{"formula": "La8RuIrPd2", "sg": "P2/m", "case": "99Ru Mössbauer spectrum", "xc": "r2SCAN meta-GGA", "Ru isomer shift δ (vs. Ru metal) [mm/s]": 0.41, "quadrupolar coupling constant at the Ru nucleus [mm/s]": -0.67, "main component Vzz of the EFG tensor at Ru [×10²¹ V/m²]": -8.68, "Ru-site field-gradient asymmetry parameter": 0.75}
{"formula": "monoclinic Lu₅Ru₂O₁₂", "sg": "C2/m", "case": "Ru-99 Mossbauer data", "xc": "r2SCAN meta-GGA", "Ru isomer shift δ (vs. Ru metal) [mm/s]": -0.08, "quadrupolar coupling constant at the Ru nucleus [mm/s]": -1.36, "main component Vzz of the EFG tensor at Ru [×10²¹ V/m²]": -17.6, "Ru-site field-gradient asymmetry parameter": 0.66}